- Au3TaTe4 (P-43m), temperature: 300: r²SCAN+rVV10 lattice thermal conductivity along c at 300 K by the Boltzmann equation in r2SCAN 1.83 W/(m K)
- CuSbTeSe (Pnma), temperature: 300: r²SCAN+rVV10 lattice thermal conductivity along c at 300 K by the Boltzmann equation in r2SCAN 0.97 W/(m K)